CuAl3 (No. 65) was studied in AM05, where its conventional cell volume (Z = 2) equals 117.5 Å³.
Within r2SCAN meta-GGA, Mg5Ga6O14 (No. 51) is found to have a conventional cell volume of 507.0 Å³, a number of formula units Z of 2 and a volume per atom of 10.14 Å³.
Within PET-OMat-S (machine-learned potential), LiBSe2 (No. 8) is found to have a conventional cell volume (8 atoms) of 178.4 Å³.
Within r2SCAN meta-GGA, Y5CuPb3 (No. 193) is found to have a conventional cell volume of 487.4 Å³, a number of formula units Z of 2 and a volume per atom of 27.08 Å³.
Within r2SCAN+rVV10, Ga2ZrI6 (R-3) is found to have a conventional cell volume (hexagonal axes, 27 atoms) of 1015 Å³.
Within r2SCAN+rVV10, InAlP2Se8 (P222) is found to have a conventional cell volume of 359.2 Å³, a number of formula units Z of 1 and a volume per atom of 29.93 Å³.
Within r2SCAN+U, AlO(OH) (Pmn21) is found to have a conventional cell volume (8 atoms) of 56.40 Å³.
Within r2SCAN meta-GGA, NaCaTi2W2Co4GeAs5 (Pm) is found to have a conventional cell volume (Z = 1) of 276.0 Å³.
Within r2SCAN+rVV10, LiTiP2Se6 (C2) is found to have a conventional cell volume of 467.2 Å³ and a number of atoms in the cell of 20.
Within r2SCAN meta-GGA, SrIrRu (No. 74) is found to have a conventional cell volume of 227.8 Å³ and a number of atoms in the cell of 12.
RuCu (No. 123) was studied in revPBE, where its conventional cell volume (2 atoms) equals 26.69 Å³.
wurtzite InN (P63mc) was studied in PBE+D3, where its conventional cell volume (Z = 2) equals 64.77 Å³.
CuPS (No. 62) was studied in AM05, where its conventional cell volume equals 205.7 Å³ and its number of atoms in the cell equals 12.
Within r2SCAN meta-GGA, LiHoCdP2 (No. 156) is found to have a conventional cell volume of 1606 Å³ and a number of atoms in the cell of 80.
Within r2SCAN meta-GGA, K2TaNbO6 (No. 225) is found to have a conventional cell volume of 509.4 Å³, a number of formula units Z of 4 and a volume per atom of 12.74 Å³.
La2RhAuC (No. 123) was studied in PET-MAD-S 1.6 (machine-learned potential), where its conventional cell volume equals 110.4 Å³ and its number of formula units Z equals 1.
Zr2WC (No. 194) was studied in PET-OMat-S (machine-learned potential), where its conventional cell volume equals 131.7 Å³ and its number of formula units Z equals 2.
Pt2AgGa (No. 69) was studied in rev-vdW-DF2, where its conventional cell volume (16 atoms) equals 247.3 Å³ and its volume per atom equals 15.46 Å³.
Within r2SCAN meta-GGA, CaAl2C2 (P-3m1) is found to have a conventional cell volume (5 atoms) of 64.81 Å³.
K4BaNp3O12 (Im-3m) was studied in r2SCAN+U, where its conventional cell volume equals 672.8 Å³ and its number of atoms in the cell equals 40.
CaGeTe2 (No. 6) was studied in r2SCAN+rVV10, where its conventional cell volume (Z = 1) equals 122.0 Å³.
Y3Zn (P4/mmm) was studied in PET-OMat-S (machine-learned potential), where its conventional cell volume equals 111.6 Å³ and its number of formula units Z equals 1.
MnCu7Al4 (No. 2) was studied in r2SCAN meta-GGA, where its conventional cell volume (12 atoms) equals 152.3 Å³.
Within r2SCAN+rVV10, CsAgTeSe2 (No. 12) is found to have a conventional cell volume (Z = 4) of 629.4 Å³ and a volume per atom of 31.47 Å³.
Li2NiPbO4 (No. 10) was studied in CHGNet 0.3.0 (machine-learned potential), where its conventional cell volume (8 atoms) equals 86.29 Å³.
Within PET-OMat-S (machine-learned potential), CdTi2C (No. 160) is found to have a conventional cell volume (hexagonal axes, Z = 3) of 182.5 Å³.
Within r2SCAN meta-GGA, NaLi5Mg2V8B18F2 (No. 156) is found to have a conventional cell volume (36 atoms) of 355.0 Å³.
Within TPSS, SrZnNF (No. 129) is found to have a conventional cell volume of 115.4 Å³ and a number of atoms in the cell of 8.
Within r2SCAN+D4, SbSiTe3 (No. 148) is found to have a conventional cell volume (hexagonal axes, Z = 6) of 982.8 Å³.
HfOs2 (P63/mmc) was studied in DFT (PBE), where its conventional cell volume (Z = 4) equals 201.4 Å³.
Within MS2, W3Mo2 (Fmmm) is found to have a conventional cell volume of 313.4 Å³, a number of formula units Z of 4 and a volume per atom of 15.67 Å³.
Within DFT-LDA, cubic diamond (C) is found to have a conventional cell volume of 44.08 Å³ and a number of atoms in the cell of 8.